Simulation summary

Ruddlesden-Popper Sr3Fe2O7
functional: r²SCAN+U
wavenumber shift per unit pressure of the highest-lying mode: 8.1 cm-1/GPa
Grüneisen constant of the highest-frequency vibration: 2.03
min. Grüneisen γ (modes ≥ 50 cm-1): 1.0
bulk modulus B: 138 GPa

BaMn3(PO4)3 (Imma)
functional: r²SCAN+U
wavenumber shift per unit pressure of the highest-lying mode: 4.9 cm-1/GPa
Grüneisen constant of the highest-frequency vibration: 0.45
min. Grüneisen γ (modes ≥ 50 cm-1): -0.8
bulk modulus B: 103 GPa

LiNdSn (P63mc)
functional: DFT-r2SCAN
wavenumber shift per unit pressure of the highest-lying mode: 8.8 cm-1/GPa
Grüneisen constant of the highest-frequency vibration: 1.14
min. Grüneisen γ (modes ≥ 50 cm-1): 0.7
bulk modulus B: 52 GPa

Ba3NiSb2O9 (P63/mmc)
functional: r²SCAN+U
wavenumber shift per unit pressure of the highest-lying mode: 7.8 cm-1/GPa
Grüneisen constant of the highest-frequency vibration: 1.19
min. Grüneisen γ (modes ≥ 50 cm-1): 0.4
bulk modulus B: 116 GPa

Heusler YPd2Sn
functional: DFT-r2SCAN
wavenumber shift per unit pressure of the highest-lying mode: 2.8 cm-1/GPa
Grüneisen constant of the highest-frequency vibration: 1.94
min. Grüneisen γ (modes ≥ 50 cm-1): 1.94
bulk modulus B: 119 GPa

SrP3 (C2/m)
functional: DFT-r2SCAN
wavenumber shift per unit pressure of the highest-lying mode: 4.2 cm-1/GPa
Grüneisen constant of the highest-frequency vibration: 0.47
min. Grüneisen γ (modes ≥ 50 cm-1): 0.37
bulk modulus B: 50 GPa

Ca2CrSbO6 (P21/c)
functional: r²SCAN+U
wavenumber shift per unit pressure of the highest-lying mode: 5.9 cm-1/GPa
Grüneisen constant of the highest-frequency vibration: 1.40
min. Grüneisen γ (modes ≥ 50 cm-1): 0.66
bulk modulus B: 177 GPa

Ag2PdO2 (Immm)
functional: DFT-r2SCAN
wavenumber shift per unit pressure of the highest-lying mode: 1.8 cm-1/GPa
Grüneisen constant of the highest-frequency vibration: 0.37
min. Grüneisen γ (modes ≥ 50 cm-1): -0.1
bulk modulus B: 100 GPa